Calculated properties

A random substitutional alloy of Gd1.5Dy0.5O3 [Ia-3, cubic] was studied in r²SCAN, where its mean abs. μ_spin in Gd spheres (excl. Dy 4f moments) equals 6.85 μB.